First-principles data

Q: What does PET-OMat-S (machine-learned potential) give for HfSi2N4 [Pm]?
A: The unit cell volume (Z = 2) is 172.3 Å³ and the volume per atom is 12.31 Å³.

Q: What does DFT-HSE06 give for GaV4GeC2 [P-6m2]?
A: The unit cell volume (Z = 1) is 92.23 Å³.

Q: What does DFT-PBEsol give for β-SiC?
A: The unit cell volume is 82.66 Å³ and the number of formula units Z is 4.

Task: estimate the r2SCAN+rVV10 result for ZnPbLi2O4 [I-42m].
Answer: unit cell volume 191.5 Å³ and number of atoms in the cell 16